DFT results

Calculations on SnSi3C2Ge2 (Cm, no. 8) with PET-OMat-S (machine-learned potential) yield a unit cell volume of 267.8 Å³ and a number of atoms in the cell of 16.
Calculations on B1 SrTe with PBE+D3 yield a unit cell volume (8 atoms) of 294.4 Å³.